According to r2SCAN, the O 1s core level of Ba5Ta4O15 (P-3m1) (reference: IrO2, in space group 136) has a binding energy from the valence band top of 527.78 eV, a binding energy shift of -2.22 eV, an initial state part of the shift of -3.63 eV and a screening part of the shift of 1.42 eV.
According to HSE06, the Sb 3d5/2 core level of InGa7Sb8 (#216) has a binding energy from the valence band top of 524.99 eV.
At the HSE06 level, the Ga 2p3/2 core level of spinel zinc gallium oxide shows a binding energy from the valence band top of 1111.58 eV.
At the HSE06 level, the Nb 3d5/2 core level of Cs2AgNbSe4 (#70) shows a binding energy from the valence band top of 202.80 eV.
According to HSE06, the O 1s core level of In7GeIrO8 (#216) has a binding energy from the valence band top of 528.36 eV.
At the r2SCAN level, the Be 1s core level of wurtzite BeO (P63mc) (reference: beryllium, in space group 194) shows a binding energy from the valence band top of 110.34 eV, a binding energy shift of -1.46 eV, an initial state part of the shift of -4.20 eV and a screening part of the shift of 2.74 eV.
At the HSE06 level, the S 2p3/2 core level of CsCeZnS3 (Cmcm) shows a binding energy from the valence band top of 159.84 eV.
According to r2SCAN, the Ba 3d core level of Ba3GeO (Pnma) (reference: barium, in space group 229) has a binding energy from the valence band top of 780.01 eV, a binding energy shift of -0.49 eV, an initial state part of the shift of -1.07 eV and a screening part of the shift of 0.58 eV.
At the HSE06 level, the Br 3d5/2 core level of Tl3ThBr7 (#8) shows a binding energy from the valence band top of 66.23 eV.
At the r2SCAN level, the Zr 3d core level of Pb2ZrTiO6 (R3m) (reference: zirconium, in space group 194) shows a binding energy from the valence band top of 179.47 eV, a binding energy shift of 0.67 eV, an initial state part of the shift of -1.26 eV and a screening part of the shift of 1.93 eV.
According to r2SCAN, the As 3d core level of In4AsP3 (#215) (reference: arsenic, in space group 166) has a binding energy from the valence band top of 40.01 eV, a binding energy shift of -1.69 eV, an initial state part of the shift of -1.93 eV and a screening part of the shift of 0.25 eV.
According to r2SCAN, the Nb 3d core level of fergusonite LuNbO4 (C2/c) (reference: niobium, in space group 229) has a binding energy from the valence band top of 204.56 eV, a binding energy shift of 2.26 eV, an initial state part of the shift of 0.35 eV and a screening part of the shift of 1.91 eV.
At the HSE06 level, the C 1s core level of Sc4C3 (#220) shows a binding energy from the valence band top of 281.01 eV.
At the r2SCAN level, the As 3d core level of GeAs2Te4 (R-3m) (reference: arsenic, in space group 166) shows a binding energy from the valence band top of 41.74 eV, a binding energy shift of 0.04 eV, an initial state part of the shift of 0.25 eV and a screening part of the shift of -0.21 eV.